Computed values

1. CsRb3S2 (Pmc2_1): r²SCAN+rVV10 magnetic moment 0.00 μB per formula unit
2. Li3GdAs2 (P-3m1): r2SCAN meta-GGA total spin moment 0.00 μB per formula unit
3. SmGaS3 (Pnma): r2SCAN meta-GGA (remark: 4f moments left out) magnetic moment per formula unit 0.00 μB
4. CrMoN2 (P4/mmm): optB88-vdW (remark: another spin order may be lower) net moment 1.99 μB/formula unit
5. AlCoCuNi (Pmmm): r2SCAN meta-GGA (remark: another spin order may be lower) net magnetic moment 1.02 μB per formula unit
6. CaNi2SiP (P4/nmm): r2SCAN meta-GGA magnetic moment 0.00 μB/formula unit
7. V6AlGa (P-4m2): r2SCAN meta-GGA (remark: another spin order may be lower) net moment per formula unit 3.0 μB
8. CrO(OH) (Pmn21): r²SCAN+U total spin moment 0.00 μB per formula unit
9. Au5Ge2As3 (P-1): r²SCAN+rVV10 total spin moment per formula unit 0.00 μB
10. Ba2CaMnSe4 (Pnma): r2SCAN meta-GGA total spin moment 0.00 μB/formula unit
11. BeInF3 (Pnma): r²SCAN+rVV10 total spin moment 0.00 μB per formula unit
12. MnFePtNi (Pmmm): DFT-LDA (remark: another spin order may be lower) magnetic moment 6.57 μB per formula unit